DFT results

1. face-centered cubic lanthanum metal: r2SCAN+rVV10 total magnetic moment per atom 0.00 Bohr magnetons per atom
2. FeWO3F3 [R3]: r2SCAN+U+rVV10 total magnetic moment per atom 0.00 Bohr magnetons per atom
3. SbAsSe<sub>4</sub> [P2<sub>1</sub>/c]: r2SCAN+rVV10 total magnetic moment per atom 0.00 Bohr magnetons per atom
4. Fe<sub>2</sub>Ho<sub>2</sub>Ge<sub>2</sub>N [C2/m]: DFT (r2SCAN) (remark: 4f moments left out) total magnetic moment per atom 0.00 Bohr magnetons per atom
5. Gd<sub>2</sub>VO<sub>8</sub>As [I-4m2]: DFT (r2SCAN) total magnetic moment per atom 0.00 Bohr magnetons per atom
6. Pd<sub>2</sub>LaAs [Pnma]: DFT (r2SCAN) total magnetic moment per atom 0.00 Bohr magnetons per atom
7. Zr<sub>2</sub>Ca<sub>5</sub>Sb<sub>4</sub> [P-4m2]: DFT (r2SCAN) total magnetic moment per atom 0.00 Bohr magnetons per atom
8. DyHO<sub>2</sub> [P2<sub>1</sub>/m]: HSEsol total magnetic moment per atom 1.25 Bohr magnetons per atom